Simulation summary

Calculations on FePdPtCu (space group I4̄m2, #119) with DFT-r2SCAN yield a shear elastic modulus of 75.2 GPa, an E-modulus of 200 GPa, a Poisson's ratio σ of 0.33, a crystal density of 12.9 g/cm^3, a K of 200 GPa and an elastic anisotropy index Aᵁ of 1.3.
Calculations on Ca₂FeNbO₆ (space group P2₁/c, #14) with DFT-r2SCAN yield a shear elastic modulus of 91 GPa and an E-modulus of 233 GPa.